DFT results

We ran DFT (r2SCAN) on LaYMg14 (#187) and found that its formation energy is 0.02 eV per atom.

When RuRh2Pt2 (Immm) is calculated with DFT (r2SCAN), the density of states at the Fermi level is 1.23 per eV per atom.

We ran MACE-MPA-0 (machine-learned potential) on K2ZrTaO6 (Fm-3m) and found that its polycrystalline longitudinal elastic wave velocity v_l is 6.745 km/s, its transverse elastic wave velocity in the polycrystal is 3.757 km/s and its Debye temperature from elastic constants is 514.8 K.

We ran DFT (r2SCAN) on Y5In2Si2 (#64) and found that its density of states at the Fermi level is 0.81 per eV per atom.

We ran DFT (r2SCAN) on Sr2MgAu3Al4 (#115) and found that its strontium 4d density of states at the Fermi energy per eV per strontium atom is 0.57, its gold 5d density of states at the Fermi energy per eV per gold atom is 0.091 and its aluminum 3p density of states at the Fermi energy per eV per aluminum atom is 0.60.

We ran DFT (r2SCAN) on a dilute Si impurity in ruthenium dioxide (#136) (remark: it replaces Ru) and found that its ΔH_soln (at solute saturation) is 1.30 eV and its volume difference relative to the pure host is -8.1 Å³ per solute atom.

We ran DFT (r2SCAN) on La2Pt3SnGe4 (#115) and found that its formation energy is -0.88 eV per atom.

When ZnInAsTe (#160) is calculated with r²SCAN+rVV10, the average volume per atom is 28.2 A^3/atom.

When Ba3Pd4Sn2 (#12) is calculated with DFT (r2SCAN), the formation energy is -0.69 eV per atom.

When a dilute As impurity in SrAu2Si2 (#139) is calculated with DFT (r2SCAN) (remark: it replaces Si; with a chemical potential of 0.0 eV for the replaced atom), the E_sol relative to the pure solute element is -0.43 eV.

When iron trialuminide (#63) is calculated with DFT (r2SCAN), the rigidity modulus is 80.3 GPa, the Young's modulus is 196 GPa, the negative ratio of transverse to axial strain is 0.22, the volumetric mass density is 4.04 g/cm³, the incompressibility K is 117 GPa and the universal anisotropic index is 0.29. Experiment gives FeAl3 (C2/m) a Young's modulus of 130 GPa and a density of 3.896 g/cm³.

When YbCuPbSe3 (#63) is calculated with DFT (r2SCAN) (remark: doubtful), the DOS within ~0.4 eV of E_F is 2.115 states/eV per atom.

When Mg2AsN3 (#36) is calculated with GW (G₀W₀@r²SCAN), the computed energy band gap is 4.66 eV.

When a (111) slab of half-Heusler TaCoSn (without spin polarization) is calculated with r²SCAN+rVV10 (remark: may be polar), the E_surf is 2.57 J/m2.

We ran DFT (PBEsol) on KGaSnS4 (#82) and found that its hole effective mass (harmonic mean over directions) is 1.210 m₀, its isotropic shear modulus μ (Hill approximation) is 9.87 GPa, its polycrystalline Young's modulus (Hill) is 25.23 GPa, its stiffness matrix element C11 is 42.95 GPa and its stiffness matrix element C12 is 10.36 GPa.

We ran DFT (r2SCAN) on Sc2TaC2 (#164) and found that its average volume per atom is 14.4 A^3/atom.